DFT results

[rVV10] C8H8I4 (P21/c, No. 14): me* = 1.77 mₑ
[LDA] HgNaRb2F6 (Fm-3m, No. 225), mercury-site cadmium (Cd(Hg)), 1 of 4 replaced (remark: doubtful: the cells may differ in a second way, such as a distortion that only some of them made, so their differences needn't come from the stated change): DOS near EF (about ±0.4 eV) = 0.492 states/eV per atom
[r2SCAN] Ba2OsO5(OH) (Cm): antiferromagnetic ordering temperature = 14 K, mean-field estimate of the ordering temperature = 22 K, Curie–Weiss θ = -35 K, bandwidth of the spin-wave dispersion = 15 meV, max. magnon speed = 10 km/s, spin-wave velocity along the slowest direction = 3.4 km/s
[r2SCAN] CaGe2B2O8 (Pnma): formation energy per atom = -2.40 eV atom⁻¹
[HSE06] HfCeCa2N4 (P2/m, No. 10): theoretical energy gap = 1.77 eV
[optPBE-vdW] Y3FeAg, (010) film, about 8 Å thick (on the ordered crystal's own axes), with Au for the outermost Ag: vacuum work function = 3.09 eV
[PBEsol+DMFT] ordered TiSi0.75Ge0.25Te (I-42m, No. 121): largest lasting magnetic moment of any d shell in the paramagnetic regime = 0.059 μB, instantaneous d-shell moment (maximum over sites) = 1.621 μB, ratio of the quasiparticle effective mass to the band mass = 1.116
[PBEsol] Os2EuP2 (I4/mmm, No. 139): λtr (minority spin) = 0.43
[r2SCAN+U] InFe4BaO7 (001) surface (P21, No. 4), O-terminated, with Fe, O and Fe beneath, from the bulk band edges: conduction band minimum below the vacuum level = 3.97 eV
[HSE06] RhNiRb2F6 (I4/mmm, No. 139): theoretical energy gap = 2.76 eV
[r2SCAN+rVV10] NdPr2Na3Se6 (C2/m, No. 12) (remark: 4f levels left out): theoretical smallest direct gap = 2.41 eV
[r2SCAN] Zn2CoTa (P4mm, No. 99): Ta-site Vzz = 11.3 ×10²¹ V/m², η of the EFG at Ta = 0.00, magnitude of the Ta quadrupole coupling constant = 866 MHz, highest ν_NQR(Ta) = 186 MHz, Co-site Vzz = -0.47 ×10²¹ V/m², η of the EFG at Co = 0.00
[PBE0] AlN, oxygen–oxygen defect pair (O(N)–O(N)): pairing energy (positive if bound) for O(N)^+1 + O(N)^+1 → (O(N)-O(N))^+2 = -0.56 eV, pairing energy (positive if bound) for O(N)^-1 + O(N)^+1 → (O(N)-O(N))^0 = 1.20 eV, pairing energy (positive if bound) for O(N)^-1 + O(N)^-1 → (O(N)-O(N))^-2 = 0.57 eV
[rVV10] Hf3S2SeTe3 (Cm), sheet, 2 layers: cleavage energy = 0.38 J/m2
[r2SCAN+rVV10] Ti2CsBr9 (P2/c, No. 13): magnitude of the Ti quadrupole coupling constant = 6.37 MHz, highest ν_NQR(Ti) = 1.33 MHz
[r2SCAN+U] 4H-CrBaO3 (P63/mmc, No. 194): imaginary part of the interband dielectric function at 3 eV = 0.85, imaginary part of the interband dielectric function at 5 eV = 5.1
[HSE12+SOC] RhTa4 (110) surface (I4/m, No. 87), 5.0 Å thick film: theoretical energy gap = 0.00 eV
[r2SCAN] BaSr2RhO5 (Immm): elastic constant C44 = 69.1 GPa, elastic constant C55 = 56.5 GPa, elastic constant C66 = 31.6 GPa
[r2SCAN] Hf12Li24AsN23 (P31m, No. 157), neutral missing nitrogen atom (v(N)), N-rich: formation energy E_f = 4.29 eV
[r2SCAN] ZnTiHfC (R3m, No. 160): DOS at the Fermi level (SOC included) = 0.51 per eV per atom, cohesive energy per atom with spin-orbit coupling (SOC) = 5.56 eV atom⁻¹
[HSE06 + SOC] PdS2O8 (C2/m, No. 12), CB electrons: largest ratio of power factor to scattering time at 300 K = 6.7 ×10¹⁰ W/(m K² s), largest ratio of power factor to scattering time at 600 K = 12 ×10¹⁰ W/(m K² s), largest ratio of power factor to scattering time at 900 K = 13 ×10¹⁰ W/(m K² s)
[r2SCANh] TlSe-type InTlSe2, based on the r²SCAN-rVV10 crystal structure: theoretical energy gap = 1.36 eV [observed: band gap 1.2 eV (indirect)]
[r2SCAN] AuIr3Y4 (P4/mmm, No. 123): theoretical band gap including spin-orbit coupling = 0.00 eV
[r2SCAN] Y5Te (Cm): mean atomic volume = 32.3 A^3/atom
[r2SCAN with HSE06 band edges] SnCuEr3S7 (P63, No. 173), tin-site vanadium (remark: 4f levels left out): charge-state transition level (+1/0) referenced to the VBM = 0.87 eV, charge-state transition level (+1/0) under the CBM = 1.62 eV, charge-state transition level (0/−1) referenced to the VBM = 1.23 eV, charge-state transition level (0/−1) under the CBM = 1.26 eV, charge-state transition level (−1/−3) referenced to the VBM = 2.26 eV, charge-state transition level (−1/−3) under the CBM = 0.22 eV
[r2SCAN] Fr2SnN6H12 (P-3, No. 147): energy spacing of the two uppermost valence bands = 0.00 eV
[r2SCAN] TaTi5C5 (P-1, No. 2), neutral tantalum on the titanium site (Ta(Ti)) (site 2 of 3), 33-atom supercell, referenced to the pure elements: formation energy E_f = 0.32 eV
[r2SCAN+U] NaCaMn2H2P3O12 (C2/c, No. 15), at 600 kelvin: frequency at which the normalised accumulated lattice thermal conductivity for 100 nm crystallites reaches 50% = 63 cm⁻¹, frequency at which the normalised accumulated lattice thermal conductivity for 100 nm crystallites reaches 90% = 249 cm⁻¹
[r2SCAN+U] MoTl3F7 (Cm, No. 8): E_VBM − E_VBM(opposite spin) = 1.23 eV, energy separation between the spin-up and spin-down conduction band minima = 0.29 eV
[r2SCAN] VTiAgO5 (Pnma, No. 62): D_calc = 4.86 g/cc, E_compound − E_competing phases = 41 meV per atom, atomization energy per atom = 5.67 eV atom⁻¹
[r2SCAN] Sc6NiRu5 (Immm): avg. Bader charge (Sc) = 1.48 e, avg. Bader charge (Ni) = -1.14 e, avg. Bader charge (Ru) = -1.55 e
[r2SCAN] ZnPt3Ti2 (C2/m, No. 12): formation energy per atom = -0.91 eV atom⁻¹